Crystal	Space group	System	Method	Result
RbBe2InCl6	C2/c	-	r²SCAN+rVV10	energy above the convex hull 73 meV atom⁻¹; crystal binding energy relative to isolated atoms 3.57 eV/atom; D_calc 2.58 g/cc
Ba2MgPd3As4	P-4m2	-	DFT (r2SCAN)	mean Bader basin volume V_Bader of Ba 25.0 Å^3; mean Bader basin volume V_Bader of Mg 6.7 Å^3; mean Bader basin volume V_Bader of Pd 20.8 Å^3; mean Bader basin volume V_Bader of As 24.7 Å^3
CaPd₃P	P4/nmm	-	DFT (r2SCAN)	maximum ρλ over the transport axes 21.3 ×10⁻¹⁶ Ω m²
C2/m SrBi₂O₄(100) grown on Cmc2₁ Y₃GaO₆(110)	-	-	r²SCAN+rVV10 with HSE06 band edges	VBO (SrBi₂O₄ relative to Y₃GaO₆) 0.53 eV; CBO (SrBi₂O₄ relative to Y₃GaO₆) -1.37 eV
PtVTe₂	P2₁/c	-	r²SCAN+rVV10	D(E_F) with spin-orbit interaction 0.38 per eV per atom
InNpBr₄	C2/c	-	r²SCAN+U	net spin moment 0.00 μ_B/atom
MgBeTe₂	I4̄2d	temperature: 300	r²SCAN+rVV10	LTC in the direction of easiest heat flow at 300 K from the phonon Boltzmann equation at the r2SCAN level 15.99 W/(m·K); isotropic average of the lattice thermal conductivity tensor at 300 K without isotopic disorder (phonon Boltzmann equation, r2SCAN meta-GGA) 17.49 W/(m·K); fractional four-phonon contribution to the inverse lifetime of heat-carrying phonons at 300 K from Boltzmann transport theory at the r2SCAN level 13.7 %; phonon mean-free-path at a normalised accumulated thermal conductivity of 0.5 at 300 K (Peierls–Boltzmann equation, r²SCAN) 92.1 nm; a-axis lattice thermal conductivity at 300 K (r2SCAN, phonon BTE) 15.99 W/(m·K); lattice contribution to the thermal conductivity along b at 300 K (Boltzmann transport, r2SCAN meta-GGA) 15.99 W/(m·K)
CaSn(SO₄)₃	R3c	-	DFT (r2SCAN)	electric field gradient (EFG) V_zz at calcium nuclei 1.50 ×10²¹ V/m²; asymmetry parameter η of the Ca EFG tensor 0.00; unsigned quadrupole coupling constant (QCC) of Ca 1.48 MHz; maximum calcium nuclear quadrupole resonance (NQR) frequency 0.316 MHz; electric field gradient (EFG) V_zz at tin nuclei -1.58 ×10²¹ V/m²; asymmetry parameter η of the Sn EFG tensor 0.00
Cs₂(SH)I	P2₁/m	-	r²SCAN+rVV10	compression modulus 15 GPa
ZrCuSi₂	P4/nmm	-	optB88-vdW	average DOS within approximately ±0.2 eV of the Fermi level 0.437 states/eV per atom
Ta5Nb6Au	Immm	-	DFT (r2SCAN)	unscreened Drude ħω_p 5.11 eV; lowest of the three principal unscreened plasma energies 4.41 eV; energy of the lowest-lying plasmon 13.90 eV; negative of the ratio of the real to the imaginary part of the permittivity at 633 nm 0.34; α_s (opaque sample) 32 %; T_vis of a 10 nm film 21 %
Sr2DyCu2GaO7	Ima2	-	DFT (r2SCAN)	formation enthalpy -2.38 eV/atom
4M-yttrium fluoroselenide	-	S_F, at (1.02, 0.25, 0.55) on a 2e lattice site	r²SCAN with HSE06 band edges	zero-phonon line (ZPL) for electron capture at q = 0 2.19 eV; Franck–Condon relaxation energy on electron trapping by the 0 charge state 1.06 eV; average phonon energy for electron capture in charge state 0 31 meV; lower bound on the HR factor for electron capture at charge 0 34.5; classical electron capture barrier ΔE_b (initial charge 0) 0.30 eV; emission peak energy for radiative electron capture in charge state 0 1.13 eV
ZrTaC₂	R3̄m	-	DFT (r2SCAN)	highest phonon energy ħω_max 86 meV
Ti3C2Ga	P63/mmc	-	DFT (PBEsol)	lowest optical-branch frequency at the BZ center (negative for an imaginary mode) 77.04 cm^-1; ρ_ab (phonon-limited, 300 K) 12.73 μΩ·cm; phonon resistivity ρ_ph parallel to c at T = 300 K 67.63 μΩ·cm; electron-phonon coupling constant λ 0.220; electron mean free path at 300 K 10.54 nm
Fe₄CoPtSi₂	P4̄m2	-	DFT (r2SCAN)	theoretical band gap in the presence of spin-orbit coupling 0.00 eV
(101̄0)-oriented TaNbGaC surface	P6₃mc	top layer Ga (out of TaNbGa), then TaNb (out of TaNbGa) and 2 C	DFT (r2SCAN)	surface energy σ 2.04 J/m2
Gd4Zr3O12	P1	at 300 K	DFT (r2SCAN)	phononic part of the thermal conductivity for heat flow along the crystallographic a axis 2.8 W/(m·K); lattice thermal conductivity κ_l in the b direction 2.3 W/(m·K); κ_ph ∥ c 2.1 W/(m·K)
ZrTi₂Ni₂Pd₂As₄	Pm	-	HSE06+SOC	intrinsic Seebeck coefficient along the least conductive principal axis at 300 K 0 μV/K; intrinsic Seebeck coefficient along the least conductive principal axis at 600 K -1 μV/K; intrinsic Seebeck coefficient along the least conductive principal axis at 900 K -15 μV/K
C₁₆H₁₂N₂O₆Zn	P1̄	-	r²SCAN+rVV10	d_NN(H–O) 0.98 Å; d_NN(H–C) 1.08 Å; smallest carbon–carbon separation d_min 1.21 Å; d_NN(C–O) 1.25 Å; d_NN(N–C) 1.32 Å; d_NN(Zn–O) 1.99 Å
CaScAlSiO6	P21/c	at 300 K	DFT (r2SCAN)	phonon frequency at 50% of cumulative κ_lat (grain size 100 nm) 104 cm^-1; phonon frequency at 90% of cumulative κ_lat (grain size 100 nm) 281 cm^-1
Ti₄NbRh₅	P4/mmm	-	DFT (r2SCAN)	average volume per atom 14.9 Å³ per atom
AgTa2Se2S4	C2/m	-	r²SCAN+rVV10	mean energy of the filled sulfur 3p states measured from the Fermi level -3.53 eV
Ag₂PbGeCl₆	R3	-	HISS	compression modulus 13 GPa
WCr4Ga	F-43m	-	DFT (r2SCAN)	imaginary part of the dielectric constant due to interband transitions at 3 eV 22; imaginary part of the dielectric constant due to interband transitions at 5 eV 18
Cs₂In₂TeS₃	C2/c	-	r²SCAN+rVV10	D_calc 4.37 g/cc; formation energy with respect to competing phases 41 meV atom⁻¹; crystal binding energy relative to isolated atoms 3.42 eV/atom
PdGeRuO₆	P4₂nm	-	DFT (r2SCAN)	mean Bader basin volume V_Bader of Pd 10.8 Å^3; mean Bader basin volume V_Bader of Ge 6.2 Å^3; mean Bader basin volume V_Bader of Ru 10.4 Å^3; mean Bader basin volume V_Bader of O 10.7 Å^3
chalcopyrite magnesium silicon arsenide	I4̄2d	Pt_Si, 1-in-16 replacement	DFT (PBEsol)	substitution energy E_sub 1.70 eV
Y₃In₃ZrTe₈	R3̄m	-	r²SCAN+rVV10	root-mean-square displacement of Y along one axis at 298 K 0.105 Å; root-mean-square displacement of In along one axis at 298 K 0.148 Å; root-mean-square displacement of Zr along one axis at 298 K 0.107 Å; root-mean-square displacement of Te along one axis at 298 K 0.106 Å
Rb3TaTeSe3	R3m	-	r²SCAN+rVV10	unsigned quadrupole coupling constant (QCC) of Ta 266 MHz; maximum tantalum nuclear quadrupole resonance (NQR) frequency 56.9 MHz; electric field gradient (EFG) V_zz at tellurium nuclei 11.6 ×10²¹ V/m²; asymmetry parameter η of the Te EFG tensor 0.00; electric field gradient (EFG) V_zz at selenium nuclei 3.23 ×10²¹ V/m²; asymmetry parameter η of the Se EFG tensor 0.18
Sc2MnCuSi4	Amm2	on the lattice of Sc2MnCuGa4	GAM	average DOS within approximately ±0.2 eV of the Fermi level 0.597 states/eV per atom; degree of spin polarisation around E_F -2.31 %; highest spin moment of any atom 2.229 μB
MgZn5S3Se3	P3m1	-	CAM-B3LYP	theoretical min. direct gap 5.446 eV